DFT results

- monoclinic C₁₂H₄Br₄O₂ [P2₁/c, #14]: r²SCAN+D3(BJ) smallest first-neighbour distance of carbon 1.079 Å, maximum first-shell C–neighbour separation r_max 1.470 Å